Computed values

According to r2SCAN+U, LaFeRhO6 (#11) has a unit cell volume (18 atoms) of 231.5 Å³.

According to r2SCAN meta-GGA, Zn3MoN4 (#31) has a unit cell volume of 193.5 Å³, a number of formula units Z of 2 and a volume per atom of 12.10 Å³.

At the GGA-PBEsol level, Cu4Si (#87) shows a unit cell volume (10 atoms) of 114.7 Å³.

According to r2SCAN+rVV10, VTcBr2Cl4 (#5) has a unit cell volume of 380.3 Å³ and a number of formula units Z of 2.

At the GGA-PBEsol level, Zn2Sn2PBi2Sb (#1) shows a unit cell volume of 239.4 Å³ and a number of formula units Z of 1.

At the r2SCAN meta-GGA level, epsilon-Cu3Sb shows a unit cell volume (Z = 2) of 117.4 Å³.

At the r2SCAN+rVV10 level, pyrite-type PdSe2 shows a unit cell volume of 239.6 Å³ and a number of formula units Z of 4.

At the HSE06 hybrid DFT level, La2InTe (Cmcm) shows a unit cell volume (16 atoms) of 536.1 Å³.

At the CHGNet 0.3.0 (machine-learned potential) level, V2Ni2PtPd (#25) shows a unit cell volume (6 atoms) of 78.70 Å³.

At the GGA-PBE level, CuGaSSe (#156) shows a unit cell volume (Z = 1) of 86.10 Å³.

According to HSEsol, SrCuGe (P63/mmc) has a unit cell volume of 138.0 Å³, a number of atoms in the cell of 6 and a volume per atom of 23.00 Å³.

At the r2SCANh level, CaGa2Se2S2 (Cccm) shows a unit cell volume of 669.2 Å³ and a number of atoms in the cell of 28.